Simulation summary

| compound | space group | case | method | remark | result | measured |
|---|---|---|---|---|---|---|
| antifluorite Li2Se | Fm-3m | - | PET-MAD-S 1.6 (machine-learned potential) | - | κ_l,avg (300 K) 11.32 W m⁻¹ K⁻¹; average κ_L at room temperature (isotopically pure) 12.38 W m⁻¹ K⁻¹ | - |
| ordered Hg₀.₅Mg₀.₅S | P3m1 | - | PET-MAD-S 1.6 (machine-learned potential) | doubtful | κ_l,avg (300 K) 3.275 W m⁻¹ K⁻¹; in-plane (⊥ c) lattice thermal conductivity at room temperature 4.143 W m⁻¹ K⁻¹; lattice thermal conductivity κ_L along c at room temperature 1.538 W m⁻¹ K⁻¹; average κ_L at room temperature (isotopically pure) 3.335 W m⁻¹ K⁻¹ | - |
| zincblende BAs | - | [110] axis strained uniaxially by -2.25% | PET-MAD-S 1.6 (machine-learned potential) | - | κ_l,avg (300 K) 1220 W m⁻¹ K⁻¹; average κ_L at room temperature (isotopically pure) 1387 W m⁻¹ K⁻¹ | unstrained BAs (F-43m): thermal conductivity 1000 W/(m K) |
| K₂S | Fm3̄m | - | PET-MAD-S 1.6 (machine-learned potential) | - | κ_l,avg (300 K) 3.942 W m⁻¹ K⁻¹; average κ_L at room temperature (isotopically pure) 3.966 W m⁻¹ K⁻¹ | - |